hexagonal Co$_3$Nb [P6$_3$mc] was studied in r²SCAN0, where its local spin moment on Nb equals 0.41 Bohr magnetons and its local spin moment on Co equals 2.22 Bohr magnetons.